Calculations on rhombohedral Zr4BeB3N2 [R3m, #160] with r²SCAN yield a minimum over directions of the r2SCAN phonon-limited resistivity ρ at 300 K of 16.14 μΩ·cm, a ratio of the largest to the smallest principal resistivity calculated with r2SCAN of 1.73, a phonon-limited electrical resistivity at 77 K from the Ziman formula of 1.49 μΩ·cm, a temperature coefficient of resistivity (TCR) due to electron-phonon scattering at 300 K, calculated with r2SCAN of 0.470 % per K, a Drude mean free time of electrons at 300 K from the r2SCAN functional of 9.2 fs and a ħω_p (r²SCAN) of 4.88 eV.
With r²SCAN, we obtain for Zr3BSe2 [P63/mmc] a minimum over directions of the r2SCAN phonon-limited resistivity ρ at 300 K of 18.36 μΩ·cm, a ratio of the largest to the smallest principal resistivity calculated with r2SCAN of 5.46, a phonon-limited resistivity at 77 K from the Ziman formula (r2SCAN) of 2.75 μΩ·cm, a temperature coefficient of resistivity (TCR) due to electron-phonon scattering at 300 K, calculated with r2SCAN of 0.413 % per K, a Drude mean free time of electrons at 300 K from the r2SCAN functional of 16.7 fs and a ħω_p (r²SCAN) of 3.40 eV.
Calculations on monoclinic RhPt3Sb8 [P2/m, #10] with r²SCAN yield a minimum over directions of the r2SCAN phonon-limited resistivity ρ at 300 K of 18.83 μΩ·cm.